Computed values

monoclinic K<sub>2</sub>ScCO<sub>7</sub>P [P2<sub>1</sub>/m] by r2SCAN shifted to the HSE06 gap -> RI at 589 nm (along b) 1.52, index of refraction at 589 nm approximately perpendicular to the bc-plane 1.57, refractive index at 589 nm at 4° to the c axis 1.60
NdCu4Hg [F-43m] by Meep, on r2SCAN -> WGP extinction ratio at 365 nm 23.2 dB, TM transmittance of the wire-grid polarizer at 365 nm 66 %
hexagonal NbNaSe<sub>2</sub> [P6<sub>3</sub>/mmc] by DFT (r2SCAN) -> electron DOS effective mass 2.1 m₀, conduction-band effective DOS at 300 K 7.6e+19 per cm³, energy difference between the first and second conduction bands 0.54 eV, m<sub>h</sub>* 0.74 m₀, density of states effective mass of holes 0.75 m₀, effective valence band density of states (300 K) 1.6e+19 per cm³
monoclinic Co<sub>2</sub>Zr<sub>8</sub>N [C2/m] by DFT (r2SCAN) -> elastic shear modulus 53.0 GPa, Young's modulus of elasticity 138 GPa, Poisson's ratio ν 0.30, mass per unit volume 6.89 g/cm3, hydrostatic bulk modulus 113 GPa, universal anisotropy factor A<sub>U</sub> 0.32